Computed values

According to r2SCAN meta-GGA, AmSi2O2N2 (#1) has an effective density of states for holes at T = 300 K of 2.6e+21 cm⁻³ and a separation of the two highest valence bands in the VBM spin channel of 0.00 eV.
At the r2SCAN+U level, Mn2Am3Sb3O14 (#166) shows an effective density of states for holes at T = 300 K of 3e+20 cm⁻³, a separation of the two highest valence bands in the VBM spin channel of 0.00 eV and an energy distance to the opposite-spin VBM of 1.50 eV.
According to r2SCAN+U, BaMn3Ti18O38 (#2) has an effective density of states for holes at T = 300 K of 4.8e+20 cm⁻³, a separation of the two highest valence bands in the VBM spin channel of 0.15 eV and an energy distance to the opposite-spin VBM of 1.95 eV.
At the r2SCAN+U level, NaMnScF6 (#102) shows an effective density of states for holes at T = 300 K of 1.3e+21 cm⁻³, a separation of the two highest valence bands in the VBM spin channel of 0.00 eV and an energy distance to the opposite-spin VBM of 2.73 eV.
According to r2SCAN+rVV10, Cs4ScNp3S8 (#166) has an effective density of states for holes at T = 300 K of 5e+19 cm⁻³, a separation of the two highest valence bands in the VBM spin channel of 0.00 eV and an energy distance to the opposite-spin VBM of 2.17 eV.
According to r2SCAN+U+rVV10, KLiVCl6 (#5) has an effective density of states for holes at T = 300 K of 3.3e+20 cm⁻³, a separation of the two highest valence bands in the VBM spin channel of 0.46 eV and an energy distance to the opposite-spin VBM of 0.54 eV.
According to r2SCAN meta-GGA, La2CrVS6 (#14) has an effective density of states for holes at T = 300 K of 6.9e+19 cm⁻³, a separation of the two highest valence bands in the VBM spin channel of 0.10 eV and an energy distance to the opposite-spin VBM of 0.44 eV.
According to r2SCAN+U+rVV10, NaAg2CrBr6 (#146) has an effective density of states for holes at T = 300 K of 7.6e+20 cm⁻³, a separation of the two highest valence bands in the VBM spin channel of 0.00 eV and an energy distance to the opposite-spin VBM of 0.03 eV.
At the r2SCAN meta-GGA level, BaSr2Np3N8 (#160) shows an effective density of states for holes at T = 300 K of 1.1e+21 cm⁻³, a separation of the two highest valence bands in the VBM spin channel of 0.01 eV and an energy distance to the opposite-spin VBM of 0.05 eV.
At the r2SCAN meta-GGA level, Y6NiSi2S14 (P3) shows an effective density of states for holes at T = 300 K of 2.8e+20 cm⁻³, a separation of the two highest valence bands in the VBM spin channel of 0.00 eV and an energy distance to the opposite-spin VBM of 0.30 eV.
At the r2SCAN+U level, MgCr2Ge4O12 (#5) shows an effective density of states for holes at T = 300 K of 5.8e+20 cm⁻³, a separation of the two highest valence bands in the VBM spin channel of 0.10 eV and an energy distance to the opposite-spin VBM of 1.10 eV.